Calculated properties

tetragonal Nb2Ir2GaSb (I-42d, no. 122), at 300 K by DFT-r2SCAN → lattice thermal conductivity κL of an individual 100 nm crystallite along the a axis 10 W/m·K, intragranular κ_lat along the b axis (grain size 100 nm) 10 W/m·K, c-axis lattice thermal conductivity of a single 100 nm grain 8.7 W/m·K